Compound; Space group; Case; Functional; Bulk resistivity at room temperature [μΩ cm]; measured
YAuSn; P6_3mc, #186; -; PBEsol with spin–orbit coupling; 47.0; -
GeCu3; P63/mmc; -; PBEsol; 7.5; -
Ag; Fm-3m, #225; under biaxial strain of +1.5% in the (110) plane; r2SCAN; 1.9; unstrained Ag (Fm-3m): resistivity 1.6 μΩ cm (300 K)
cubic Laves phase LaMg2; -; -; r2SCAN; 54.0; -
Zr6N; R-3, #148; -; r2SCAN; 87.8; -
WIr7; Fm-3m, #225; -; r2SCAN; 7.3; -
ordered TiGe1.5Si0.5; Pmma, #51; -; r2SCAN; 23.0; -
Ho11Ni4Al9; Cmmm, #65; -; r2SCAN; 54.4; -
Ba2Zn; I4/mmm, #139; -; r2SCAN; 45.1; -
Zr4Zn2O; C2/m, #12; -; r2SCAN; 84.0; -
β-TiCu3; -; -; r2SCAN; 28.0; -
Y2HfN3; P-3m1; -; r2SCAN; 16.0; -
Sc3Se4; Cmmm, #65; -; r2SCAN; 27.8; -
YZr4N4; I4/m; -; PBEsol; 27.4; -
epsilon-Cu3Sn; Pmmn, #59; -; r2SCAN; 6.2; Cu3Sn (phase not stated): resistivity 8.93 μΩ cm (298 K)
Ti4Ru5Zn; P4/mmm; -; r2SCAN; 12.0; -
YCu4Ga; Cmmm, #65; -; r2SCAN; 10.8; -
TiTa2Mo; Fm-3m, #225; -; r2SCAN; 24.3; -
CsNd3Se4; P63/mmc; -; r2SCAN; 116.8; -
TaNb2C2; R-3m; -; PBEsol; 15.8; -
V4CN; P-3m1, #164; -; PBEsol; 18.8; -
YIr2GeP; I4mm, #107; -; r2SCAN; 25.4; -
MoMn2B4; Immm; -; PBEsol; 13.0; -
HfNbN2; P-6m2, #187; (1+1) SL; PBEsol; 23.8; -
Mo2GaC; R3m, #160; -; PBEsol; 17.0; -
Sc5SiS4; I4/m; -; r2SCAN; 22.0; -
cubic Laves phase NaAu2; -; -; PBEsol with spin–orbit coupling; 9.2; -
La6Mg23C; Fm-3m, #225; -; r2SCAN; 170.0; -
Fe8Al; I4/mmm, #139; -; PBEsol; 19.0; -
Ir2ZrIn; I4/mmm; -; PBEsol with spin–orbit coupling; 9.6; -
LiGaSn; Fmmm, #69; -; PBEsol; 30.3; -
Ta4NbW; P4/mmm, #123; -; r2SCAN; 16.0; -